Simulation summary

K3NaAg2As2 (Pm) | r2SCAN+rVV10 | E(VB) − E(VB−1) 0.16 eV